## (01-12) IrPtSb3 surface in R-3, no. 148
DFT-r2SCAN results
E_vac − E_F: 4.65 eV